Simulation summary

We ran r2SCAN+SOC on SrPd (Cmcm, orthorhombic) (remark: The undoped crystal's own electrons and holes change the coefficient by 10 μV/K or more up to 10²¹ per cm³ at 300 K, up to 10²¹ at 600 K and up to 10²¹ at 900 K, and the second set's often at heavier doping and lower temperature too. Those values, of which some even have their sign reversed, hang on the overlap, and on giving electrons and holes the same relaxation time) and found that its undoped conductivity over relaxation time (c, 300 K) is 80 ×10¹⁸ per Ω m s, its undoped conductivity over relaxation time (c, 600 K) is 120 ×10¹⁸ per Ω m s and its undoped conductivity over relaxation time (c, 900 K) is 150 ×10¹⁸ per Ω m s.